Computed values

compound & symmetry & method & states at the Fermi level per eV per atom of its element (Ta 5d) & states at the Fermi level per eV per atom of its element (Nb 4d) & states at the Fermi level per eV per atom of its element (C 2p) & states at the Fermi level per eV per atom of its element (P 3p) \\
\hline
Ta$_{4}$Nb$_{2}$C$_{3}$P$_{3}$ & C2/c, monoclinic & r2SCAN meta-GGA & 0.43 & 0.56 & 0.083 & 0.13 \\